GaBr (space group Cmcm) by r2SCAN+rVV10 → unit cell volume (Z = 4) 211.4 Å³
Sr2NbSnO6 (space group P4/mmm) by DFT (PBE) → unit cell volume (10 atoms) 139.4 Å³, volume per atom 13.94 Å³
Be1 O2 Rb2 (space group No. 72) by BEEF-vdW → unit cell volume 369.2 Å³, number of atoms in the cell 20, volume per atom 18.46 Å³
Ge4 Hf3 Ru4 (space group No. 71) by DFT (r2SCAN) → cell volume (Z = 2) 357.3 Å³
Mn1 P1 S4 (space group No. 82) by DFT (r2SCAN) → cell volume 274.7 Å³, number of formula units Z 2
La1 Nb3 O9 (space group No. 12) by hybrid DFT (HSE06) → cell volume (Z = 4) 725.9 Å³, volume per atom 13.96 Å³
Ag1 In1 Sc4 (space group No. 12) by DFT (r2SCAN) → volume of the unit cell 269.0 Å³, number of formula units Z 2
Ru1 Ta4 (space group No. 87) by mBEEF → cell volume V (10 atoms) 164.2 Å³, volume per atom 16.42 Å³
NaSrNbVO6 (space group I4122) by DFT (r2SCAN) → conventional cell volume (Z = 8) 945.6 Å³
La2 Na1 S6 Ta1 (space group No. 146) by MACE-MPA-0+D3(BJ) (machine-learned potential) → cell volume (hexagonal axes, 30 atoms) 728.3 Å³, volume per atom 24.28 Å³
Mg1 S1 Se2 Zn2 (space group No. 164) by DFT (r2SCAN) → cell volume (Z = 1) 110.6 Å³, volume per atom 18.44 Å³
Co2 Fe3 Ni1 (space group No. 123) by DFT (PBE) → unit cell volume 69.51 Å³, number of formula units Z 1
HgTa2O6 (space group Pbcn) by DFT (r2SCAN) → unit cell volume (36 atoms) 467.3 Å³
Si (space group Cmcm) by DFT-LDA → cell volume (4 atoms) 61.72 Å³, volume per atom 15.43 Å³
Al1 Cl2 I1 (space group No. 12) by MACE-MPA-0+D3(BJ) (machine-learned potential) → conventional cell volume (16 atoms) 544.3 Å³
RhCo8 (space group I4/mmm) by DFT (PBEsol) → unit cell volume 195.4 Å³, number of formula units Z 2
Ag1 F6 Sb1 (space group No. 148) by r2SCAN+rVV10 → unit cell volume (hexagonal axes) 307.7 Å³, number of formula units Z 3
Co4 Mn1 Pr1 (space group No. 187) by DFT (r2SCAN) → unit cell volume 89.70 Å³, number of formula units Z 1, volume per atom 14.95 Å³
Mg1 O3 Sn1 (space group No. 161) by TM → unit cell volume (hexagonal axes, Z = 6) 336.5 Å³, volume per atom 11.22 Å³
Cr1 Cu2 Ni4 Sb1 (space group No. 139) by DFT (PBE) → volume of the conventional unit cell 202.7 Å³, number of atoms in the cell 16, volume per atom 12.67 Å³
Ge1 Pt1 Zr1 (space group No. 216) by DFT (r2SCAN) → unit cell volume 234.8 Å³, number of atoms in the cell 12
Ag2 Cl3 K1 (space group No. 71) by DFT-LDA → unit cell volume (Z = 2) 261.1 Å³
MoPb2 (space group P6222) by DFT (PBEsol) → volume of the conventional unit cell 193.5 Å³, number of atoms in the cell 9
Cu1 In1 Zn1 Zr1 (space group No. 216) by DFT (PBEsol) → cell volume (Z = 4) 267.3 Å³
In3 Ir2 Sc3 (space group No. 189) by DFT (PBEsol) → cell volume 154.0 Å³, number of atoms in the cell 8
Cr1 Te5 (space group No. 10) by r2SCAN+rVV10 → conventional cell volume 175.9 Å³, number of formula units Z 1
N2 Ta1 V1 (space group No. 187) by SCAN → cell volume (4 atoms) 38.64 Å³
Dy1 Rb3 Te6 Tm2 (space group No. 12) by r2SCAN+rVV10 → unit cell volume (24 atoms) 865.0 Å³
Cd1 Pb3 Sn2 Te6 (space group No. 38) by rev-vdW-DF2 → volume of the unit cell 823.0 Å³, number of formula units Z 2
Al1 In1 S3 (space group No. 8) by PET-OMat-S+D3(BJ) (machine-learned potential) → unit cell volume 205.2 Å³, number of formula units Z 2
C1 Ga1 Hf1 Nb1 (space group No. 186) by DFT (r2SCAN) → cell volume (8 atoms) 121.7 Å³
Ge1 In1 Te1 (space group No. 166) by vdW-DF2 → conventional cell volume (hexagonal axes, 18 atoms) 651.5 Å³, volume per atom 36.20 Å³